Computed values

According to PET-OMAD-S (machine-learned potential), Y3ScNi4Bi4 [P-43m] has a mean coefficient of linear thermal expansion at T = 300 K of 11.55 10⁻⁶/K, a thermodynamic Grüneisen parameter γth at 300 K of 1.614, a Cp at 300 K of 292.0 J/(mol K) and an entropy S at T = 298.15 K of 444.5 J/(mol K).